Simulation summary

Holes in BiSbS3 (Pnma) was studied in r²SCAN+SOC (remark: The undoped crystal's own electrons and holes change the coefficient by 10 μV/K or more up to 10¹⁸ per cm³ at 900 K, and the second set's often at heavier doping and lower temperature too. Those values hang on the gap, and on giving electrons and holes the same relaxation time. r2SCAN usually makes a gap too narrow. HSE06 gives these bands a gap of 1.39 eV), where its Seebeck coefficient S at T = 900 K and doping concentration 1e+18 cm⁻³ equals 329 μV K⁻¹, its Seebeck coefficient S at T = 900 K and doping concentration 1e+19 cm⁻³ equals 570 μV K⁻¹, its Seebeck coefficient S at T = 900 K and doping concentration 1e+20 cm⁻³ equals 379 μV K⁻¹ and its Seebeck coefficient S at T = 900 K and doping concentration 1e+21 cm⁻³ equals 186 μV K⁻¹.

Electrons in H2Li2Pt (Immm, No. 71) was studied in r²SCAN+SOC (remark: The undoped crystal's own electrons and holes change the coefficient by 10 μV/K or more up to 10²¹ per cm³ at 300 K, up to 10²¹ at 600 K and up to 10²¹ at 900 K, and the second set's often at heavier doping and lower temperature too. Those values, of which some even have their sign reversed, hang on the overlap, and on giving electrons and holes the same relaxation time. r2SCAN can close a real gap. HSE06 gives these bands no gap), where its Seebeck coefficient S at T = 900 K and doping concentration 1e+18 cm⁻³ equals 14 μV K⁻¹, its Seebeck coefficient S at T = 900 K and doping concentration 1e+19 cm⁻³ equals 14 μV K⁻¹, its Seebeck coefficient S at T = 900 K and doping concentration 1e+20 cm⁻³ equals 14 μV K⁻¹ and its Seebeck coefficient S at T = 900 K and doping concentration 1e+21 cm⁻³ equals 10 μV K⁻¹.

Within DFT-HSE06, holes in Ba5O21Si8 (C2/c, No. 15) (remark: The holes are so heavy that they may hop rather than move in bands, which the calculation assumes) is found to have a Seebeck coefficient S at T = 900 K and doping concentration 1e+18 cm⁻³ of 817 μV K⁻¹, a Seebeck coefficient S at T = 900 K and doping concentration 1e+19 cm⁻³ of 618 μV K⁻¹, a Seebeck coefficient S at T = 900 K and doping concentration 1e+20 cm⁻³ of 421 μV K⁻¹ and a Seebeck coefficient S at T = 900 K and doping concentration 1e+21 cm⁻³ of 227 μV K⁻¹.

Holes in Pb3O4 (P42/mbc) was studied in HSE06+SOC, where its Seebeck coefficient S at T = 900 K and doping concentration 1e+18 cm⁻³ equals 756 μV K⁻¹, its Seebeck coefficient S at T = 900 K and doping concentration 1e+19 cm⁻³ equals 558 μV K⁻¹, its Seebeck coefficient S at T = 900 K and doping concentration 1e+20 cm⁻³ equals 359 μV K⁻¹ and its Seebeck coefficient S at T = 900 K and doping concentration 1e+21 cm⁻³ equals 161 μV K⁻¹.

Within HSE06+SOC, holes in CaF6Sn2 (P-1, No. 2) is found to have a Seebeck coefficient S at T = 900 K and doping concentration 1e+18 cm⁻³ of 747 μV K⁻¹, a Seebeck coefficient S at T = 900 K and doping concentration 1e+19 cm⁻³ of 549 μV K⁻¹, a Seebeck coefficient S at T = 900 K and doping concentration 1e+20 cm⁻³ of 350 μV K⁻¹ and a Seebeck coefficient S at T = 900 K and doping concentration 1e+21 cm⁻³ of 149 μV K⁻¹.

Holes in Hf2O6Ti (P42/mnm, No. 136) was studied in HSE06+SOC, where its Seebeck coefficient S at T = 900 K and doping concentration 1e+18 cm⁻³ equals 722 μV K⁻¹, its Seebeck coefficient S at T = 900 K and doping concentration 1e+19 cm⁻³ equals 523 μV K⁻¹, its Seebeck coefficient S at T = 900 K and doping concentration 1e+20 cm⁻³ equals 327 μV K⁻¹ and its Seebeck coefficient S at T = 900 K and doping concentration 1e+21 cm⁻³ equals 148 μV K⁻¹.

Electrons in C8H6CdClN3O3S (P21) was studied in HSE06+SOC (remark: The electrons are so heavy that they may hop rather than move in bands, which the calculation assumes), where its Seebeck coefficient S at T = 900 K and doping concentration 1e+18 cm⁻³ equals -788 μV K⁻¹, its Seebeck coefficient S at T = 900 K and doping concentration 1e+19 cm⁻³ equals -589 μV K⁻¹, its Seebeck coefficient S at T = 900 K and doping concentration 1e+20 cm⁻³ equals -390 μV K⁻¹ and its Seebeck coefficient S at T = 900 K and doping concentration 1e+21 cm⁻³ equals -183 μV K⁻¹.

Within HSE06+SOC, electrons in Ba3O6Sb2 (P-1, No. 2) is found to have a Seebeck coefficient S at T = 900 K and doping concentration 1e+18 cm⁻³ of -739 μV K⁻¹, a Seebeck coefficient S at T = 900 K and doping concentration 1e+19 cm⁻³ of -541 μV K⁻¹, a Seebeck coefficient S at T = 900 K and doping concentration 1e+20 cm⁻³ of -343 μV K⁻¹ and a Seebeck coefficient S at T = 900 K and doping concentration 1e+21 cm⁻³ of -149 μV K⁻¹.

Within r²SCAN+SOC, holes in Bi2TeS5 (Cmcm) (remark: The undoped crystal's own electrons and holes change the coefficient by 10 μV/K or more up to 10¹⁹ per cm³ at 600 K and up to 10²⁰ at 900 K, and the second set's often at heavier doping and lower temperature too. Those values, of which some even have their sign reversed, hang on the gap, and on giving electrons and holes the same relaxation time. r2SCAN usually makes a gap too narrow. HSE06 gives these bands a gap of 0.59 eV) is found to have a Seebeck coefficient S at T = 900 K and doping concentration 1e+18 cm⁻³ of -186 μV K⁻¹, a Seebeck coefficient S at T = 900 K and doping concentration 1e+19 cm⁻³ of -132 μV K⁻¹, a Seebeck coefficient S at T = 900 K and doping concentration 1e+20 cm⁻³ of 225 μV K⁻¹ and a Seebeck coefficient S at T = 900 K and doping concentration 1e+21 cm⁻³ of 129 μV K⁻¹.

Holes in BaMg2Sb2 (P-3m1, No. 164) was studied in HSE06+SOC, where its Seebeck coefficient S at T = 900 K and doping concentration 1e+18 cm⁻³ equals 580 μV K⁻¹, its Seebeck coefficient S at T = 900 K and doping concentration 1e+19 cm⁻³ equals 392 μV K⁻¹, its Seebeck coefficient S at T = 900 K and doping concentration 1e+20 cm⁻³ equals 208 μV K⁻¹ and its Seebeck coefficient S at T = 900 K and doping concentration 1e+21 cm⁻³ equals 84 μV K⁻¹.

Holes in LiO4Rb2V (Cmc21, No. 36) was studied in HSE06+SOC (remark: The holes are so heavy that they may hop rather than move in bands, which the calculation assumes), where its Seebeck coefficient S at T = 900 K and doping concentration 1e+18 cm⁻³ equals 834 μV K⁻¹, its Seebeck coefficient S at T = 900 K and doping concentration 1e+19 cm⁻³ equals 635 μV K⁻¹, its Seebeck coefficient S at T = 900 K and doping concentration 1e+20 cm⁻³ equals 437 μV K⁻¹ and its Seebeck coefficient S at T = 900 K and doping concentration 1e+21 cm⁻³ equals 238 μV K⁻¹.

Electrons in AgOP2Y2 (C2/m, No. 12) was studied in r²SCAN+SOC (remark: The undoped crystal's own electrons and holes change the coefficient by 10 μV/K or more up to 10¹⁹ per cm³ at 300 K, up to 10²⁰ at 600 K and up to 10²⁰ at 900 K, and the second set's often at heavier doping and lower temperature too. Those values hang on the gap, and on giving electrons and holes the same relaxation time. r2SCAN usually makes a gap too narrow. HSE06 gives these bands a gap of 0.35 eV), where its Seebeck coefficient S at T = 900 K and doping concentration 1e+18 cm⁻³ equals -1 μV K⁻¹, its Seebeck coefficient S at T = 900 K and doping concentration 1e+19 cm⁻³ equals -18 μV K⁻¹, its Seebeck coefficient S at T = 900 K and doping concentration 1e+20 cm⁻³ equals -112 μV K⁻¹ and its Seebeck coefficient S at T = 900 K and doping concentration 1e+21 cm⁻³ equals -45 μV K⁻¹.

Within r²SCAN+SOC, holes in CeHf7O16 (P1, No. 1) is found to have a Seebeck coefficient S at T = 900 K and doping concentration 1e+18 cm⁻³ of 794 μV K⁻¹, a Seebeck coefficient S at T = 900 K and doping concentration 1e+19 cm⁻³ of 595 μV K⁻¹, a Seebeck coefficient S at T = 900 K and doping concentration 1e+20 cm⁻³ of 398 μV K⁻¹ and a Seebeck coefficient S at T = 900 K and doping concentration 1e+21 cm⁻³ of 205 μV K⁻¹.

Within HSE06+SOC, electrons in NaPO3NH3 (P63) is found to have a Seebeck coefficient S at T = 900 K and doping concentration 1e+18 cm⁻³ of -548 μV K⁻¹, a Seebeck coefficient S at T = 900 K and doping concentration 1e+19 cm⁻³ of -352 μV K⁻¹ and a Seebeck coefficient S at T = 900 K and doping concentration 1e+20 cm⁻³ of -167 μV K⁻¹.

Within HSE06+SOC, holes in cubic strontium magnesium tungstate is found to have a Seebeck coefficient S at T = 900 K and doping concentration 1e+18 cm⁻³ of 844 μV K⁻¹, a Seebeck coefficient S at T = 900 K and doping concentration 1e+19 cm⁻³ of 645 μV K⁻¹, a Seebeck coefficient S at T = 900 K and doping concentration 1e+20 cm⁻³ of 447 μV K⁻¹ and a Seebeck coefficient S at T = 900 K and doping concentration 1e+21 cm⁻³ of 250 μV K⁻¹.

Electrons in GeN5NbY2 (Cmc21, No. 36) was studied in r²SCAN+SOC (remark: The undoped crystal's own electrons and holes change the coefficient by 10 μV/K or more up to 10¹⁸ per cm³ at 600 K and up to 10¹⁹ at 900 K, and the second set's often at heavier doping and lower temperature too. Those values hang on the gap, and on giving electrons and holes the same relaxation time. r2SCAN usually makes a gap too narrow. HSE06 gives these bands a gap of 1.09 eV), where its Seebeck coefficient S at T = 900 K and doping concentration 1e+18 cm⁻³ equals -245 μV K⁻¹, its Seebeck coefficient S at T = 900 K and doping concentration 1e+19 cm⁻³ equals -357 μV K⁻¹, its Seebeck coefficient S at T = 900 K and doping concentration 1e+20 cm⁻³ equals -201 μV K⁻¹ and its Seebeck coefficient S at T = 900 K and doping concentration 1e+21 cm⁻³ equals -58 μV K⁻¹.

Electrons in orthorhombic-I zirconium oxide (Pbca, No. 61) was studied in r²SCAN+SOC, where its Seebeck coefficient S at T = 900 K and doping concentration 1e+18 cm⁻³ equals -761 μV K⁻¹, its Seebeck coefficient S at T = 900 K and doping concentration 1e+19 cm⁻³ equals -562 μV K⁻¹, its Seebeck coefficient S at T = 900 K and doping concentration 1e+20 cm⁻³ equals -366 μV K⁻¹ and its Seebeck coefficient S at T = 900 K and doping concentration 1e+21 cm⁻³ equals -179 μV K⁻¹.

Holes in tetragonal SiS2 (I-42d) was studied in HSE06+SOC, where its Seebeck coefficient S at T = 900 K and doping concentration 1e+18 cm⁻³ equals 816 μV K⁻¹, its Seebeck coefficient S at T = 900 K and doping concentration 1e+19 cm⁻³ equals 618 μV K⁻¹, its Seebeck coefficient S at T = 900 K and doping concentration 1e+20 cm⁻³ equals 421 μV K⁻¹ and its Seebeck coefficient S at T = 900 K and doping concentration 1e+21 cm⁻³ equals 231 μV K⁻¹.

Within HSE06+SOC, electrons in CuAs3O8 (C2/m) is found to have a Seebeck coefficient S at T = 900 K and doping concentration 1e+18 cm⁻³ of -496 μV K⁻¹, a Seebeck coefficient S at T = 900 K and doping concentration 1e+19 cm⁻³ of -384 μV K⁻¹, a Seebeck coefficient S at T = 900 K and doping concentration 1e+20 cm⁻³ of -197 μV K⁻¹ and a Seebeck coefficient S at T = 900 K and doping concentration 1e+21 cm⁻³ of -56 μV K⁻¹.

Within r²SCAN+SOC, holes in SrCaSi (Pnma) (remark: The undoped crystal's own electrons and holes change the coefficient by 10 μV/K or more up to 10¹⁸ per cm³ at 600 K and up to 10¹⁹ at 900 K, and the second set's often at heavier doping and lower temperature too. Those values, of which some even have their sign reversed, hang on the gap, and on giving electrons and holes the same relaxation time. r2SCAN usually makes a gap too narrow) is found to have a Seebeck coefficient S at T = 900 K and doping concentration 1e+18 cm⁻³ of -166 μV K⁻¹, a Seebeck coefficient S at T = 900 K and doping concentration 1e+19 cm⁻³ of 400 μV K⁻¹, a Seebeck coefficient S at T = 900 K and doping concentration 1e+20 cm⁻³ of 335 μV K⁻¹ and a Seebeck coefficient S at T = 900 K and doping concentration 1e+21 cm⁻³ of 155 μV K⁻¹.

Within r²SCAN+SOC, electrons in Ba3Al2S6 (C2/c) is found to have a Seebeck coefficient S at T = 900 K and doping concentration 1e+18 cm⁻³ of -726 μV K⁻¹, a Seebeck coefficient S at T = 900 K and doping concentration 1e+19 cm⁻³ of -528 μV K⁻¹, a Seebeck coefficient S at T = 900 K and doping concentration 1e+20 cm⁻³ of -330 μV K⁻¹ and a Seebeck coefficient S at T = 900 K and doping concentration 1e+21 cm⁻³ of -139 μV K⁻¹.

Within HSE06+SOC, holes in Cd3MgTe4 (Amm2, No. 38) is found to have a Seebeck coefficient S at T = 900 K and doping concentration 1e+18 cm⁻³ of 634 μV K⁻¹, a Seebeck coefficient S at T = 900 K and doping concentration 1e+19 cm⁻³ of 436 μV K⁻¹, a Seebeck coefficient S at T = 900 K and doping concentration 1e+20 cm⁻³ of 244 μV K⁻¹ and a Seebeck coefficient S at T = 900 K and doping concentration 1e+21 cm⁻³ of 88 μV K⁻¹.

Within HSE06+SOC, electrons in GeO4Sn (Cmmm, No. 65) is found to have a Seebeck coefficient S at T = 900 K and doping concentration 1e+18 cm⁻³ of -454 μV K⁻¹, a Seebeck coefficient S at T = 900 K and doping concentration 1e+19 cm⁻³ of -260 μV K⁻¹ and a Seebeck coefficient S at T = 900 K and doping concentration 1e+20 cm⁻³ of -98 μV K⁻¹.

Electrons in SbTeI (antimony telluroiodide) (C2/m, No. 12) was studied in HSE06+SOC, where its Seebeck coefficient S at T = 900 K and doping concentration 1e+18 cm⁻³ equals -536 μV K⁻¹, its Seebeck coefficient S at T = 900 K and doping concentration 1e+19 cm⁻³ equals -352 μV K⁻¹, its Seebeck coefficient S at T = 900 K and doping concentration 1e+20 cm⁻³ equals -173 μV K⁻¹ and its Seebeck coefficient S at T = 900 K and doping concentration 1e+21 cm⁻³ equals -58 μV K⁻¹.

Electrons in Cd2B2O5 (cadmium pyroborate) (P-1, No. 2) was studied in r²SCAN+SOC, where its Seebeck coefficient S at T = 900 K and doping concentration 1e+18 cm⁻³ equals -531 μV K⁻¹, its Seebeck coefficient S at T = 900 K and doping concentration 1e+19 cm⁻³ equals -335 μV K⁻¹ and its Seebeck coefficient S at T = 900 K and doping concentration 1e+20 cm⁻³ equals -153 μV K⁻¹.

Within DFT-HSE06, electrons in NaCl-type praseodymium phosphide is found to have a Seebeck coefficient S at T = 900 K and doping concentration 1e+18 cm⁻³ of -8 μV K⁻¹, a Seebeck coefficient S at T = 900 K and doping concentration 1e+19 cm⁻³ of -9 μV K⁻¹, a Seebeck coefficient S at T = 900 K and doping concentration 1e+20 cm⁻³ of -19 μV K⁻¹ and a Seebeck coefficient S at T = 900 K and doping concentration 1e+21 cm⁻³ of -47 μV K⁻¹.

Holes in AlMg2N4Ta (Pmn21, No. 31) was studied in HSE06+SOC, where its Seebeck coefficient S at T = 900 K and doping concentration 1e+18 cm⁻³ equals 816 μV K⁻¹, its Seebeck coefficient S at T = 900 K and doping concentration 1e+19 cm⁻³ equals 617 μV K⁻¹, its Seebeck coefficient S at T = 900 K and doping concentration 1e+20 cm⁻³ equals 420 μV K⁻¹ and its Seebeck coefficient S at T = 900 K and doping concentration 1e+21 cm⁻³ equals 229 μV K⁻¹.

Holes in In2O6ScY (R3, No. 146) was studied in r²SCAN+SOC, where its Seebeck coefficient S at T = 900 K and doping concentration 1e+18 cm⁻³ equals 884 μV K⁻¹, its Seebeck coefficient S at T = 900 K and doping concentration 1e+19 cm⁻³ equals 686 μV K⁻¹, its Seebeck coefficient S at T = 900 K and doping concentration 1e+20 cm⁻³ equals 488 μV K⁻¹ and its Seebeck coefficient S at T = 900 K and doping concentration 1e+21 cm⁻³ equals 290 μV K⁻¹.

Within HSE06+SOC, electrons in BaCaMgTe3 (Cmcm, No. 63) is found to have a Seebeck coefficient S at T = 900 K and doping concentration 1e+18 cm⁻³ of -534 μV K⁻¹, a Seebeck coefficient S at T = 900 K and doping concentration 1e+19 cm⁻³ of -338 μV K⁻¹ and a Seebeck coefficient S at T = 900 K and doping concentration 1e+20 cm⁻³ of -157 μV K⁻¹.

Within HSE06+SOC, holes in CaGeZn (P-6m2, No. 187) is found to have a Seebeck coefficient S at T = 900 K and doping concentration 1e+21 cm⁻³ of 27 μV K⁻¹.

Within r²SCAN+SOC, electrons in Cu2MgSnS4 (I-42m) (remark: The undoped crystal's own electrons and holes change the coefficient by 10 μV/K or more up to 10¹⁸ per cm³ at 900 K, and the second set's often at heavier doping and lower temperature too. Those values hang on the gap, and on giving electrons and holes the same relaxation time. r2SCAN usually makes a gap too narrow. HSE06 gives these bands a gap of 1.47 eV) is found to have a Seebeck coefficient S at T = 900 K and doping concentration 1e+18 cm⁻³ of -260 μV K⁻¹, a Seebeck coefficient S at T = 900 K and doping concentration 1e+19 cm⁻³ of -246 μV K⁻¹ and a Seebeck coefficient S at T = 900 K and doping concentration 1e+20 cm⁻³ of -119 μV K⁻¹.

Within r²SCAN+SOC, holes in Al2C2Ca (P-3m1, No. 164) (remark: The undoped crystal's own electrons and holes change the coefficient by 10 μV/K or more up to 10¹⁸ per cm³ at 900 K, and the second set's often at heavier doping and lower temperature too. Those values hang on the gap, and on giving electrons and holes the same relaxation time. r2SCAN usually makes a gap too narrow. HSE06 gives these bands a gap of 1.59 eV) is found to have a Seebeck coefficient S at T = 900 K and doping concentration 1e+18 cm⁻³ of 606 μV K⁻¹, a Seebeck coefficient S at T = 900 K and doping concentration 1e+19 cm⁻³ of 551 μV K⁻¹, a Seebeck coefficient S at T = 900 K and doping concentration 1e+20 cm⁻³ of 357 μV K⁻¹ and a Seebeck coefficient S at T = 900 K and doping concentration 1e+21 cm⁻³ of 176 μV K⁻¹.